Calculated properties

Calculations on lithium lead niobium oxide (LiPb2NbO5) (I4mm, tetragonal) with vdW-DF-cx yield a unit cell volume (18 atoms) of 285.8 Å³.
With r2SCAN+rVV10, we obtain for F3 Nb1 O1 (I4, tetragonal) a unit cell volume (40 atoms) of 535.6 Å³.
Calculations on ZrTaN2 (P-6) with SevenNet-l3i5 (machine-learned potential) yield a volume of the unit cell of 148.3 Å³ and a number of formula units Z of 3.
With PET-OMAD-S (machine-learned potential), we obtain for LaScAl2O6 (P-3m1) a volume of the conventional unit cell (10 atoms) of 117.7 Å³.
Calculations on Cu7In (Fm-3m) with r2SCAN yield a unit cell volume of 405.8 Å³, a number of formula units Z of 4 and a volume per atom of 12.68 Å³.
With PBEsol+D3(BJ), we obtain for lanthanum lutetium oxide (LaLuO3) (Pm-3m, cubic) a unit cell volume (Z = 1) of 72.65 Å³.
Calculations on intermetallic PdCu7 (Fm-3m, cubic) with EAM (force field) yield a conventional cell volume (32 atoms) of 392.1 Å³.
Calculations on Au1 F1 Ra1 Te1 (P4/nmm, tetragonal) with PBEsol yield a volume of the unit cell of 197.2 Å³ and a number of formula units Z of 2.
With r2SCAN, we obtain for H2SiO2 (P4332) a volume of the conventional unit cell of 408.0 Å³, a number of formula units Z of 8 and a volume per atom of 10.20 Å³.
With r2SCAN, we obtain for α-ReO2 a unit-cell volume (Z = 4) of 130.1 Å³.
Calculations on FeSi-type OsSi (P213) with PET-OMat-S (machine-learned potential) yield a unit cell volume of 110.2 Å³, a number of formula units Z of 4 and a volume per atom of 13.78 Å³.
Calculations on S1 Se1 Sn4 Te2 (Pm, monoclinic) with r2SCAN yield a conventional cell volume of 244.4 Å³ and a number of atoms in the cell of 8.
Calculations on YNi4B4 (P42/nmc) with PBE yield a unit cell volume (Z = 2) of 178.9 Å³.
With MS-PBEl, we obtain for iron palladium rhodium germanide (FePdRhGe) (F-43m, cubic) a volume of the conventional unit cell of 220.2 Å³ and a number of formula units Z of 4.
With PBEsol, we obtain for B2 O6 Pb1 Si1 (R-3, rhombohedral) a unit cell volume (hexagonal axes, 30 atoms) of 311.1 Å³.
Calculations on RhPCl2 (P3m1) with r2SCAN+rVV10 yield a cell volume V (4 atoms) of 78.75 Å³.
With HSE06+D3, we obtain for Cl1 S1 Sc1 (Pmmn, orthorhombic) a unit cell volume of 142.3 Å³, a number of atoms in the cell of 6 and a volume per atom of 23.72 Å³.
With r2SCAN, we obtain for LaCuAsO (P4/nmm) a volume of the unit cell of 144.0 Å³ and a number of formula units Z of 2.
Calculations on Mn2IrPd (P4/mmm) with r2SCAN yield a unit cell volume of 113.4 Å³ and a number of atoms in the cell of 8.
Calculations on Hg2ZnSe3 (Imm2) with r2SCAN yield a cell volume (Z = 2) of 324.2 Å³.
Calculations on lanthanum indium oxide (LaInO) (P4/nmm, tetragonal) with HSE06 yield a volume of the conventional unit cell of 143.7 Å³ and a number of atoms in the cell of 6.
Calculations on intermetallic Fr2Au (P-3m1, trigonal) with r2SCAN+rVV10 yield a unit cell volume (3 atoms) of 191.5 Å³.
Calculations on Al3 P2 Sb1 (P3m1, trigonal) with PET-OMAD-S (machine-learned potential) yield a cell volume (Z = 1) of 138.2 Å³ and a volume per atom of 23.03 Å³.
With PBEsol, we obtain for intermetallic MnFePt6 (P4/mmm, tetragonal) a cell volume V of 115.7 Å³ and a number of atoms in the cell of 8.
Calculations on intermetallic Ba6Au3Bi (P21/m, monoclinic) with r2SCAN yield a unit cell volume of 860.4 Å³, a number of formula units Z of 2 and a volume per atom of 43.02 Å³.
With SevenNet-l3i5 (machine-learned potential), we obtain for intermetallic VFeCoRh (Pmmm, orthorhombic) a conventional cell volume (4 atoms) of 48.70 Å³.
With LDA, we obtain for niobium oxide (Nb2O5) (Pmm2, orthorhombic) a volume of the unit cell (14 atoms) of 169.6 Å³ and a volume per atom of 12.11 Å³.
Calculations on As1 Ca2 La4 N1 Sn2 (I4/mmm, tetragonal) with WC yield a volume of the conventional unit cell of 584.7 Å³ and a number of formula units Z of 2.
With PBEsol, we obtain for chromium molybdenum oxide (CrMoO6) (P4212, tetragonal) a conventional cell volume of 216.1 Å³, a number of atoms in the cell of 16 and a volume per atom of 13.51 Å³.
With r2SCAN, we obtain for Hf1 O7 Si2 Sr1 (C2, monoclinic) a unit cell volume (Z = 2) of 281.4 Å³.
Calculations on aluminum scandium indium nitride (AlScIn2N4) (Cm, monoclinic) with PET-OMAD-S (machine-learned potential) yield a volume of the conventional unit cell (16 atoms) of 178.8 Å³ and a volume per atom of 11.17 Å³.
With r2SCAN, we obtain for TbZrVO6 (C2) a volume of the conventional unit cell of 848.2 Å³ and a number of atoms in the cell of 72.